{"formula": "hexagonal Y-Hf-Pt-Ga compound YHfPt₄Ga₂", "sg": "P6̄m2", "xc": "r2SCAN", "450 nm reflectance [%]": 39, "550 nm reflectance [%]": 43, "633 nm reflectance [%]": 50, "650 nm reflectance [%]": 51}
{"formula": "Cu2MoSe4", "sg": "P-42m", "xc": "r²SCAN+rVV10", "compression modulus [GPa]": 28}
{"formula": "orthorhombic ordered Fe₂Sb₀.₅As₀.₅", "sg": "Imma", "xc": "PBEsol", "wavenumber of the lowest-lying optical phonon at the Brillouin zone centre (negative if imaginary) [cm-1]": 52.89}
{"formula": "orthorhombic SrZrO₃(010)/tetragonal BaTiO₃(100) stack", "xc": "r²SCAN+rVV10", "work of separation [J m-2]": 3.10, "minimum distance across the interface d_min [angstrom]": 1.92, "interfacial dipole [eV]": -2.87}